First-principles data

| Compound | Symmetry | Functional | Remark | Result |
|---|---|---|---|---|
| CeHI2 | R3m | rVV10 | another spin order may be lower | magnetic moment 1.0 μB per formula unit |
| monoclinic ZrHf<sub>2</sub>O<sub>6</sub> | P2<sub>1</sub>/c, monoclinic | HSE06 | - | net magnetic moment 0.00 μB per formula unit |
| ZnNiSnF6 | P312 | r2SCAN+U | - | total spin moment 0.00 μB per formula unit |
| cubic AgS | Fm-3m, cubic | r2SCAN | - | magnetic moment 0.00 μB/formula unit |
| hexagonal TiKCl<sub>3</sub> | P6<sub>3</sub>/mmc, hexagonal | r2SCAN+SOC | doubtful; other calculations of this phase find no net moment | magnetic moment per formula unit 1.17 μB |
| tetragonal Nb<sub>5</sub>Ta<sub>2</sub>Zr | I4/mmm, tetragonal | PBEsol | - | net moment 0.00 μB/formula unit |
| V2Se5 | C2/c | PBEsol | another spin order may be lower | total magnetic moment 1.50 μB/formula unit |
| tetragonal CaAlH<sub>8</sub>B | P-42m, tetragonal | r2SCAN | - | magnetic moment 0.00 μB/formula unit |
| cubic SnPdU | F-43m, cubic | r2SCAN | - | total spin moment per formula unit 0.00 μB |
| cubic Al<sub>16</sub>Os<sub>7</sub>Sc<sub>6</sub> | Fm-3m, cubic | r2SCAN | - | net moment 0.00 μB/formula unit |
| orthorhombic Cd<sub>5</sub>Rh<sub>6</sub>Mn | Cmmm, orthorhombic | PBEsol | another spin order may be lower | magnetic moment per formula unit 3.26 μB |
| Hf3TaN2 | P63/mmc | r2SCAN | - | total spin moment per formula unit 0.00 μB |
| monoclinic HfCd<sub>3</sub>Cl<sub>6</sub> | C2/m, monoclinic | rev-vdW-DF2 | - | net magnetic moment per formula unit 0.00 μB |
| La2Cu(SeO3)4 | P21/c | r2SCAN+U+rVV10 | - | magnetic moment per formula unit 0.00 μB |
| orthorhombic Mn<sub>2</sub>LaB<sub>6</sub> | Immm, orthorhombic | r2SCAN | - | net moment 0.00 μB/formula unit |
| Pt2GaGe | P21/c | r2SCAN | - | total magnetic moment 0.00 μB/formula unit |
| rhombohedral Al<sub>3</sub>CuNi<sub>4</sub> | R-3m, rhombohedral | PBE | - | total spin moment 0.00 μB per formula unit |
| Ba3Sm4O9 | R-3c | r2SCANh | 4f moments left out | magnetic moment 0.00 μB/formula unit |
| cubic Ag<sub>4</sub>ReEr | F-43m, cubic | PBE | another spin order may be lower | magnetic moment per formula unit 3.46 μB |
| Ca2Pd2Bi | Fdd2 | r2SCAN | - | magnetic moment 0.00 μB/formula unit |
| orthorhombic Au<sub>2</sub>BaSiSe<sub>4</sub> | I222, orthorhombic | HSE06 | - | magnetic moment 0.00 μB per formula unit |
| DyIr4Ge2 | P42/mnm | PBE | 4f moments left out | net magnetic moment per formula unit 0.00 μB |
| BaAlAsO | Cmcm | r2SCAN | - | total spin moment per formula unit 0.00 μB |
| triclinic Fe<sub>2</sub>WMo<sub>5</sub>S<sub>8</sub> | P1, triclinic | r2SCAN | another spin order may be lower | net magnetic moment 7.99 μB per formula unit |